1. Cs₃CuF₆ in #2: PBEsol (remark: another spin order may be lower) net magnetic moment 2.0 μB per formula unit